Simulation summary

With r2SCAN+rVV10, we obtain for kesterite Cu2ZnSiTe4 a magnetic moment of 0.00 μB per atom.

With HSE06 hybrid DFT, we obtain for Li2Ag2TiS4 (space group C222, no. 21) a frequency of the lowest Γ-point optical mode (negative values denote imaginary frequencies) of -155.7 cm^-1.

Calculations on Sb8Se5STe6 (space group Cm) (-1.5% uniaxial strain along [100]) with rev-vdW-DF2 yield a total energy per atom referenced to zero strain of 0.693 meV per atom and a stress along the uniaxial loading direction (positive for tension) of -0.485 GPa.

With r2SCAN+rVV10, we obtain for the (100) surface of BaSrSnSe4 (space group Ama2) (ending in half a plane of Ba over Se, from the bulk band edges) an E_vac − E_CBM of 2.45 eV.

With r2SCAN meta-GGA, we obtain for Sr3Pd2As4 (space group C2/m) an ε_1 at 633 nm of 10 and an optical dielectric constant (imaginary part, 633 nm) of 14.

Calculations on CoNi6Ga (space group P-6m2, no. 187) (double counting: fixed, bands: pbesol, kelvin: 600) with PBEsol+DMFT at 600 K with a fixed double counting, paramagnetic yield a gap in the paramagnetic DMFT spectral function of 0.0 eV, a DMFT mass enhancement 1/Z of 1.99, a Sommerfeld coefficient γ per formula unit from DMFT of 73.7 mJ/(mol K²), a largest dynamically screened local magnetic moment along a single axis in the paramagnetic phase (DMFT) of 0.98 μ_B and a largest single-axis instantaneous local moment from dynamical mean-field theory of 1.68 μ_B.

Calculations on BaPt2Zn3 (space group Cmcm, no. 63) with r2SCAN meta-GGA (remark: metallic, and in good metals electrons carry most of the heat) yield a B/G of 2.80, a longitudinal speed of sound of 3.64 km/s, a speed of sound (transverse waves) of 1.79 km/s, a mean sound velocity v_m of 2.01 km/s, a Debye temperature of 221 K and a κ_min of 0.55 W/m·K.

Calculations on Mg3Ni5O8 (space group R-3m, no. 166) with r2SCAN+U yield a magnesium electric field gradient (V_zz) of -0.135 ×10²¹ V/m², a η_Q(Mg) of 0.57, a Mg quadrupolar coupling constant C_Q (absolute value) of 0.650 MHz and a highest Mg NQR frequency of 0.185 MHz.